Calculated properties

Calculations on Ti2PdPtZn4 (P-4m2) with r2SCAN yield an energy above the hull (EAH) of 44 meV atom⁻¹, a cohesive energy of 3.64 eV/atom, an electronic density of states at the Fermi level N(E_F) of 0.44 per eV per atom, an unrenormalised electronic heat capacity coefficient of 8.40 mJ/(mol K²), a ρ_calc of 9.42 g/cm3 and a formation energy E_f calculated with spin–orbit coupling (SOC) of -0.505 eV/atom.
With r2SCAN, we obtain for Y3Mg3Zn2Ga (P-62m) an energy above the hull (EAH) of 42 meV atom⁻¹, a cohesive energy of 2.96 eV/atom, an electronic density of states at the Fermi level N(E_F) of 0.63 per eV per atom, an unrenormalised electronic heat capacity coefficient of 13.41 mJ/(mol K²) and a ρ_calc of 4.39 g/cm3.
Calculations on Y2Ru2Ge2C (C2/m) with r2SCAN yield an energy above the hull (EAH) of 0.0 meV atom⁻¹, a cohesive energy of 5.93 eV/atom, an electronic density of states at the Fermi level N(E_F) of 0.50 per eV per atom, an unrenormalised electronic heat capacity coefficient of 8.26 mJ/(mol K²) and a ρ_calc of 7.30 g/cm3.
Calculations on Ti5CrFe4 (P4/mmm) with r2SCAN yield an energy above the hull (EAH) of 27 meV atom⁻¹, a cohesive energy of 4.71 eV/atom, an electronic density of states at the Fermi level N(E_F) of 0.43 per eV per atom, an unrenormalised electronic heat capacity coefficient of 10.2 mJ/(mol K²) and a ρ_calc of 6.56 g/cm3.
With r2SCAN, we obtain for Cr3Pt12In (P4/mmm) an energy above the hull (EAH) of 2 meV atom⁻¹, a cohesive energy of 5.42 eV/atom, an electronic density of states at the Fermi level N(E_F) of 1.10 per eV per atom, an unrenormalised electronic heat capacity coefficient of 41.4 mJ/(mol K²), a ρ_calc of 17.87 g/cm3 and a formation energy E_f calculated with spin–orbit coupling (SOC) of -0.338 eV/atom.
Calculations on FeNi6Zn2 (P-62m) with r2SCAN yield an energy above the hull (EAH) of 121 meV atom⁻¹, a cohesive energy of 4.00 eV/atom, an electronic density of states at the Fermi level N(E_F) of 0.65 per eV per atom, an unrenormalised electronic heat capacity coefficient of 13.77 mJ/(mol K²) and a ρ_calc of 8.87 g/cm3.
Calculations on La4AuTeSe2 (P2/m) with r²SCAN+rVV10 yield an energy above the hull (EAH) of 45 meV atom⁻¹, a cohesive energy of 5.35 eV/atom, an electronic density of states at the Fermi level N(E_F) of 0.76 per eV per atom, an unrenormalised electronic heat capacity coefficient of 14.32 mJ/(mol K²), a ρ_calc of 7.17 g/cm3 and a formation energy E_f calculated with spin–orbit coupling (SOC) of -1.778 eV/atom.
Calculations on Ag2InF6 (P21/c) with r2SCAN yield an energy above the hull (EAH) of 59 meV atom⁻¹, a cohesive energy of 3.39 eV/atom, an electronic density of states at the Fermi level N(E_F) of 0.21 per eV per atom, an unrenormalised electronic heat capacity coefficient of 4.41 mJ/(mol K²) and a ρ_calc of 5.12 g/cm3.
Calculations on NdCuSn (P63mc) with r2SCAN (remark: 4f levels left out) yield an energy above the hull (EAH) of 0.0 meV atom⁻¹, an electronic density of states at the Fermi level N(E_F) of 0.14 per eV per atom, an unrenormalised electronic heat capacity coefficient of 1.02 mJ/(mol K²), a ρ_calc of 7.78 g/cm3 and a formation energy E_f calculated with spin–orbit coupling (SOC) of -0.654 eV/atom.
Calculations on Ba6AuN (P-31m) with r²SCAN+rVV10 yield an energy above the hull (EAH) of 81 meV atom⁻¹, a cohesive energy of 3.10 eV/atom, an electronic density of states at the Fermi level N(E_F) of 1.04 per eV per atom, an unrenormalised electronic heat capacity coefficient of 19.52 mJ/(mol K²), a ρ_calc of 4.30 g/cm3 and a formation energy E_f calculated with spin–orbit coupling (SOC) of -0.357 eV/atom.
Calculations on Ca3Ru4Ge4 (I-43m) with r2SCAN yield an energy above the hull (EAH) of 24 meV atom⁻¹, a cohesive energy of 4.83 eV/atom, an electronic density of states at the Fermi level N(E_F) of 0.35 per eV per atom, an unrenormalised electronic heat capacity coefficient of 9.0 mJ/(mol K²) and a ρ_calc of 6.27 g/cm3.
With r²SCAN+rVV10, we obtain for Tl4UTe5 (I4/m) an energy above the hull (EAH) of 65 meV atom⁻¹, a cohesive energy of 3.27 eV/atom, an electronic density of states at the Fermi level N(E_F) of 0.45 per eV per atom, an unrenormalised electronic heat capacity coefficient of 10.5 mJ/(mol K²), a ρ_calc of 8.17 g/cm3 and a formation energy E_f calculated with spin–orbit coupling (SOC) of -0.444 eV/atom.